r²SCAN+rVV10 gives tin(II) chloride phosphate (space group P2₁, monoclinic) (metal: Na, role: cathode) a mean discharge potential against sodium with a lower cut-off of 1.5 V of 2.10 V, a Na storage capacity down to 1.5 V of 291 mAh/g and a volume change on Na uptake down to 1.5 V of 46 %.